Simulation summary

Within r2SCAN+rVV10, P6/mmm SrAg5(0001) on R-3c NaNO3(0001) (remark: this method failed a lab check: work of separation) is found to have a work of separation of 0.619 J/m². cubic CaF2(110) on a cubic La2Hf2O7(110) substrate was studied in r2SCAN+rVV10, where its work of separation equals 1.10 J/m², its shortest distance across equals 2.25 Å and its interface dipole equals -0.263 eV. Within r2SCAN+rVV10, tetragonal CuAlSe2(110) on a cubic BP(110) substrate is found to have a work of separation of 0.98 J/m², a shortest distance across of 2.06 Å and an interface dipole of -0.59 eV. Ir(111) on ZrO2(100) (polar orthorhombic hafnia structure) was studied in r2SCAN+rVV10 (remark: this method failed a lab check: a work of adhesion's change between two substrates), where its work of separation equals 1.68 J/m², its work of adhesion (at most twice the metal's surface energy) equals 1.68 J/m² and its contact angle equals 115 degrees. Within r2SCAN+rVV10, I4/mmm Pt2Si(112) on P42/nmc Zn3P2(100) (remark: this method failed a lab check: work of separation) is found to have a work of separation of 2.03 J/m². cubic MgSe(100) on an orthorhombic Y3TaO7(010) substrate was studied in r2SCAN+rVV10, where its work of separation equals 0.790 J/m², its shortest distance across equals 1.88 Å and its interface dipole equals -0.250 eV. NiAl(110) on Nb-ended Nb2AlC(0001) (211 MAX structure) was studied in r2SCAN+rVV10, where its work of separation equals 4.37 J/m², its work of adhesion (at most twice the metal's surface energy) equals 4.00 J/m², its contact angle equals 0 degrees and its spacing equals 2.22 Å. cubic Al(111) on a cubic Mo3Ga(110) substrate, coincidence cell 2 was studied in r2SCAN+rVV10, where its work of separation equals 4.57 J/m², its shortest distance across equals 2.54 Å and its contact potential equals 0.176 eV. cubic V3Sn(100) on a cubic YMg(100) substrate was studied in r2SCAN+rVV10, where its work of separation equals 2.66 J/m², its shortest distance across equals 2.65 Å and its contact potential equals 0.63 eV. cubic NiAl(110) on a hexagonal Pd2Si(10-10) substrate was studied in r2SCAN+rVV10, where its work of separation equals 3.08 J/m², its shortest distance across equals 2.31 Å and its contact potential equals 0.14 eV. tetragonal BaMoO4(112) on a trigonal Ge2As2Te5(0001) substrate was studied in r2SCAN+rVV10, where its work of separation equals 0.41 J/m², its shortest distance across equals 2.82 Å and its interface dipole equals -0.06 eV. Within r2SCAN+rVV10, Zn(0001) on Ga2O3(100) (β-gallia structure) (remark: this method failed a lab check: a work of adhesion's change between two substrates) is found to have a work of separation of 0.48 J/m², a work of adhesion (at most twice the metal's surface energy) of 0.48 J/m² and a contact angle of 99 degrees. Within r2SCAN+rVV10, tetragonal SrS2(112) on a tetragonal Ga2AsP(001) [zincblende (100)] substrate is found to have a work of separation of 0.972 J/m², a shortest distance across of 2.30 Å and an interface dipole of -1.14 eV. P-6m2 WN(0001) on Pm-3m YB6(111) was studied in r2SCAN+rVV10, where its work of separation equals 5.50 J/m², its shortest distance across equals 2.27 Å and its contact potential equals 0.98 eV. Fm-3m HoTe(100) on I4/mmm Rb2CaH4(001) was studied in r2SCAN+rVV10 (remark: this method failed a lab check: work of separation), where its work of separation equals 0.48 J/m². cubic ZrMo2(100) on a monoclinic Ni3Sn4(100) substrate was studied in r2SCAN+rVV10, where its work of separation equals 3.99 J/m², its shortest distance across equals 2.41 Å and its contact potential equals -0.60 eV. Within r2SCAN+rVV10, tetragonal Ti5Te4(110) on a hexagonal Dy(0001) substrate, coincidence cell 3 is found to have a work of separation of 1.82 J/m², a shortest distance across of 2.98 Å and a contact potential of 0.427 eV. cubic RbF(100) on a hexagonal InN(10-10) substrate was studied in r2SCAN+rVV10, where its work of separation equals 0.603 J/m², its shortest distance across equals 2.24 Å and its interface dipole equals -2.49 eV. Within r2SCAN+rVV10, cubic NaI(100) on a tetragonal CaO2(001) substrate is found to have a work of separation of 0.282 J/m², a shortest distance across of 3.42 Å and an interface dipole of -0.0363 eV. Within r2SCAN+rVV10, cubic NbIr3(100) on a cubic ZnS(100) substrate, coincidence cell 2 (remark: this method failed a lab check: work of separation) is found to have a work of separation of 2.98 J/m². Within r2SCAN+rVV10, the In(101)/YVO4(100) (zircon type) interface (remark: this method failed a lab check: a work of adhesion's change between two substrates) is found to have a work of separation of 0.48 J/m², a work of adhesion (at most twice the metal's surface energy) of 0.48 J/m² and a contact angle of 94 degrees. cubic RbI(110) on an orthorhombic Ag2O3(010) substrate was studied in r2SCAN+rVV10, where its work of separation equals 0.83 J/m², its shortest distance across equals 2.67 Å and its interface dipole equals -1.36 eV. tetragonal CdSnAs2(101) on a cubic BP(110) substrate was studied in r2SCAN+rVV10, where its work of separation equals 0.62 J/m², its shortest distance across equals 2.07 Å and its interface dipole equals -0.42 eV. Within r2SCAN+rVV10, orthorhombic SrCaSn(100) on a tetragonal Ba2HfS4(001) substrate is found to have a work of separation of 0.898 J/m², a shortest distance across of 2.73 Å and an interface dipole of -0.210 eV.